Na₃AgO₂ (Ibam) / r2SCAN meta-GGA / energy above the ground-state hull 0.0 meV per atom / atomisation energy per atom 3.13 eV atom⁻¹ / calculated density 4.00 g cm⁻³
CuMgO2 (I41/amd) / r2SCAN meta-GGA / energy above the ground-state hull 67 meV per atom / atomisation energy per atom 4.63 eV atom⁻¹ / calculated density 5.22 g cm⁻³
Bi₁₀Mo₃O₂₄ (C2) / r2SCAN meta-GGA / energy above the ground-state hull 0.0 meV per atom / atomisation energy per atom 4.54 eV atom⁻¹ / calculated density 7.87 g cm⁻³ / DFT+SOC formation energy -1.502 eV atom⁻¹
Li₂NH (Pnma) / r2SCAN meta-GGA / energy above the ground-state hull 26 meV per atom / atomisation energy per atom 3.13 eV atom⁻¹ / calculated density 1.50 g cm⁻³; vs experiment: Li2NH (anti-fluorite, Fm-3m): density 1.48 g/cm³